First-principles data

LaIrPd2Al4 (space group R-3m) by r2SCAN meta-GGA => imaginary part of the interband dielectric function at 0.5 eV 36, imaginary part of the interband dielectric function at 0.75 eV 45, imaginary part of the interband dielectric function at 1 eV 35, imaginary part of the interband dielectric function at 1.25 eV 22, imaginary part of the interband dielectric function at 1.5 eV 18, imaginary part of the interband dielectric function at 2 eV 13
Ba3 Cu2 Mg2 P4 (space group P-3m1) by r2SCAN meta-GGA (remark: without LO-TO splitting) => highest phonon wavenumber at q = 0 (without LO–TO splitting) 345 cm^-1
Br1 Cl3 N4 Th4 (space group I4mm) by DFT (PBEsol) => lowest zone-center optical phonon frequency (negative if imaginary) 85.75 cm^-1, orientationally averaged electronic relative permittivity ε_r,∞ 6.264, directionally averaged long-wavelength refractive index 2.503, birefringence (n_e − n_o) -0.174
C1 Ge2 Nb4 (space group Pbam) by r2SCAN meta-GGA => real permittivity ε′ at 633 nm 7.9, imaginary part of the dielectric function at 633 nm 22
ordered Hf0.5Zr0.5O2 (space group Pc), defect pair of a tantalum-for-hafnium substitution and an aluminum-for-hafnium substitution, ordered alloy by HSE06 hybrid DFT => (+1/0) donor level above the valence band 0.90 eV, (+1/0) donor level below the conduction band 4.69 eV, (0/-1) acceptor level above the valence band 4.94 eV, (0/-1) acceptor level below the conduction band 0.65 eV, (-1/-2) double acceptor level above the valence band 5.20 eV, (-1/-2) double acceptor level below the conduction band 0.39 eV
Cr1 O3 Ti1 (space group P1) by r2SCAN+U shifted to the HSE06 gap => n(589 nm) at 41° from c 2.83, real part of the refractive index at 589 nm with the electric field 52° off the b axis 3.06, RI at 589 nm (vibration direction 20° from a) 3.46
Sb2 Sr10 Te7 (space group R-3m) by r2SCAN+rVV10 => modulus of rigidity 20 GPa, tensile modulus 50 GPa
Ni4Pt4Ga (space group I4/mmm), (301) surface by r2SCAN meta-GGA => workfunction 5.0 eV
Au1 Ba1 Si3 Sr1 (space group Fmmm) by r2SCAN meta-GGA => unscreened plasma frequency 1.59 eV, square root of the mean-square Fermi velocity 4.36 ×10⁵ m/s, figure of merit ρ_0λ 86.4 ×10⁻¹⁶ Ω m², smallest intraband plasma frequency 1.23 eV, maximum plasma frequency 1.75 eV, figure of merit ρλ along the optimal transport axis 69.2 ×10⁻¹⁶ Ω m²
As4 Hf1 Pd4 Ti2 (space group Pm) by r2SCAN meta-GGA => electronic density of states N(E_F) with SO coupling 0.16 per eV per atom
Br5 Hg1 Pt1 (space group C2/c) by r2SCAN+rVV10 => Hg 5d PDOS at E_F (states/eV/Hg atom) 0.001, Pt 5d PDOS at E_F (states/eV/Pt atom) 0.18, Br 4p PDOS at E_F (states/eV/Br atom) 0.047
Ag1 Br5 Pb2 (space group C2/c), hole carriers by HSE06 with spin–orbit coupling => thermopower at 900 K for a doping level of 1e+18 cm⁻³ 652 μV K⁻¹, thermopower at 900 K for a doping level of 1e+19 cm⁻³ 454 μV K⁻¹, thermopower at 900 K for a doping level of 1e+20 cm⁻³ 257 μV K⁻¹, thermopower at 900 K for a doping level of 1e+21 cm⁻³ 80 μV K⁻¹
Ir3 Pu2 Si1 (space group R-3m) by r2SCAN meta-GGA => magnitude of the Pu spin magnetic moment with spin-orbit coupling 4.12 Bohr magnetons
Cu1 Te4 Y2 (space group Fd-3m) by r2SCAN+rVV10 => incompressibility 51 GPa
O4 Y2 (space group P3121) by r2SCAN meta-GGA => misfit strain for the best symmetry-preserving match to Si(111) 1.3 %, MCIA on the silicon (111) substrate for mismatch up to 2% 13 Å², misfit strain for the best simple symmetry-preserving match to Si(111) 1.3 %, lattice mismatch strain with Si(111) at the best simple match 1.3 %
Na4 O5 Se1 (space group P-1) by r2SCAN meta-GGA => m_e* (DOS) 0.57 mₑ, effective DOS N_c (T = 300 K) 1.1e+19 per cm³, ΔE to next CB 0.99 eV, hole mass 49 mₑ, valence band DOS mass 25 mₑ, valence-band effective DOS at room temperature 3e+21 per cm³